[GW (G₀W₀@r2SCAN)] HfZn₂O₄ (#12): calculated Eg^dir = 5.12 eV, quasiparticle weight at the valence band maximum = 0.78, quasiparticle renormalization factor Z at the CBM = 0.84, calculated Eg (with SOC) = 5.12 eV, calculated direct band gap with SOC = 5.12 eV